Calculated properties

1. orthorhombic Rb<sub>2</sub>AuAlC<sub>6</sub> (Pmm2): r²SCAN ρ<sub>calc</sub> 3.59 g/cc, ΔE vs. competing phases 368 meV per atom, E<sub>coh</sub> 5.20 eV atom⁻¹
2. monoclinic Li<sub>3</sub>Ni<sub>5</sub>O<sub>10</sub> (C2/m): r2SCAN+U volume 9.3 Å³/atom
3. orthorhombic Cs<sub>2</sub>P<sub>2</sub>S<sub>6</sub> (Immm), gap: G0W0: the Bethe-Salpeter equation (on r2SCAN's bands) E<sub>b</sub>^BSE (lowest singlet exciton) 1.182 eV, E(first bright exciton) − E(S<sub>1</sub>) 910 meV, splitting between the lowest singlet and the first non-dark singlet 380 meV, total oscillator strength of the lowest bright exciton 0.30 per nm³, oscillator strength f of the lowest-energy bright exciton, maximized over light polarization 0.9 per nm³, exciton singlet–triplet splitting 199.9 meV
4. half-Heusler MgNiBi (F-43m): r²SCAN phonon-limited resistivity at room temperature along the most conductive direction (r2SCAN) 10.03 μΩ cm, resistivity ratio of the least conductive to the most conductive direction at the r2SCAN level 1, Ziman resistivity ρ<sub>e</sub>-ph at T = 77 K (r²SCAN) 1.67 μΩ cm, temperature coefficient of resistivity (TCR) due to electron-phonon scattering at room temperature, calculated with r2SCAN 0.36 % per K, r2SCAN Drude scattering time τ at room temperature 15.1 fs, plasma energy ħω_p (r2SCAN) 5.69 eV
5. D023 HfAl<sub>3</sub>: GGA-PBEsol magnetic moment 0.00 Bohr magnetons per atom
6. hexagonal graphite (C), free-standing 2D crystal, 2 ML: rVV10 energy of cleavage 0.47 J/m^2
7. rhombohedral PbOsCl<sub>6</sub> (R-3): r2SCAN+rVV10 computed band gap 0.24 eV
8. tetragonal Ba<sub>2</sub>OS (P4/nmm): HSE06 computed minimum vertical gap between the valence and conduction bands 3.24 eV